Within r2SCAN+U+rVV10, K2NiI2Br2 in Fmmm, orthorhombic is found to have a ΔE_hull of 130 meV per atom, a density of 3.66 g/cc and a DFT+SOC formation energy of -1.115 eV/atom.

Within r2SCAN+U, a neutral O vacancy in SrCr2O4 in Pmmn (site 4e at 0.25 0.58 0.17, O-rich) is found to have a defect formation enthalpy ΔHf of 5.57 eV.

LiCa2PdN in P4/mmm, tetragonal was studied in DFT-r2SCAN, where its formation energy equals -0.67 eV/atom.

Within DFT-r2SCAN, HfIr2Pd in P4/mmm is found to have an intraband plasma frequency of 5.48 eV, a Fermi velocity vF (rms) of 5.64 ×10⁵ m/s, a ρ0λ product of 9.74 ×10⁻¹⁶ Ω m², a lowest Drude plasma frequency of 4.81 eV, a maximum Drude plasma frequency of 5.79 eV and a ρλ product along the best axis of 8.88 ×10⁻¹⁶ Ω m².

Within PET-OMat-S (machine-learned potential), Cd2GaPN4 in Pmn2_1, orthorhombic is found to have a bulk modulus B of 144 GPa.

Within r2SCAN+SOC, SrMg2Pt in Cmcm (remark: doubtful: it includes the strain energy of another functional's geometry) is found to have a formation energy of -0.62 eV/atom.

Sr2AgF6 in P-1 was studied in r2SCAN shifted to the HSE06 gap, where its principal refractive index at 589 nm (42° from b) equals 1.49, its refractive index at 589 nm at 52° to the c axis equals 1.60 and its refractive index at 589 nm at 45° to the c axis equals 1.67.

Sb2Ga2Se3Te3 in P2/m (+3.6% shear strain between [010] and [100]) was studied in HSE06+D3(BJ), where its calculated E_gap equals 0.00 eV.

ScHf7Zr2 in Cmmm, orthorhombic was studied in DFT-r2SCAN, where its ρλ along the worst axis equals 19.6 ×10⁻¹⁶ Ω m².

Ti2Ru7 in Fmmm, orthorhombic was studied in r2SCAN+rVV10, where its DOS within ~0.2 eV of EF equals 1.204 states/eV per atom.

BeSiSb2 in I-42d, tetragonal was studied in r2SCAN + spin-orbit coupling (remark: The undoped crystal's own electrons and holes change the coefficient by 10 μV/K or more up to 10¹⁸ per cm³ at 600 K and up to 10¹⁹ at 900 K, and the second set's often at heavier doping and lower temperature too. Those values hang on the gap, and on giving electrons and holes the same relaxation time. r2SCAN usually makes a gap too narrow. HSE06 gives these bands a gap of 0.73 eV), where its σaa/τ at zero doping and T = 300 K equals 0.00034 ×10¹⁸ per Ω m s, its σaa/τ at zero doping and T = 600 K equals 0.069 ×10¹⁸ per Ω m s, its σaa/τ at zero doping and T = 900 K equals 0.53 ×10¹⁸ per Ω m s, its σc/τ (undoped, 300 K) equals 0.00028 ×10¹⁸ per Ω m s, its σc/τ (undoped, 600 K) equals 0.058 ×10¹⁸ per Ω m s and its σc/τ (undoped, 900 K) equals 0.46 ×10¹⁸ per Ω m s.

Within DFT-PBEsol, Sc3In2GaN6 in P2/m, monoclinic is found to have a formation energy of -0.95 eV/atom.

Within DFT (LDA), a (001)-oriented surface of Rh2In5 in C2/m, monoclinic (14.3 Å film) is found to have a WF of 4.01 eV.

Holes in ZrOTe in P4/nmm, tetragonal was studied in HSE06 + spin-orbit coupling, where its S (300 K, doping 1e+18 cm⁻³) equals 410 μV/K, its S (300 K, doping 1e+19 cm⁻³) equals 222 μV/K, its S (300 K, doping 1e+20 cm⁻³) equals 105 μV/K and its S (300 K, doping 1e+21 cm⁻³) equals 50 μV/K.

Within DFT-HSE06, GaGe in P4/nmm, tetragonal (remark: doubtful) is found to have an average band velocity magnitude at EF of 12.25 10⁵ m/s.

Within DFT-r2SCAN, a neutral vacant N site (next to 3 Al and 1 In) in In2Al3N5 in C2, monoclinic (30-atom cell, from the pure elements) is found to have a defect formation enthalpy ΔHf of 4.79 eV.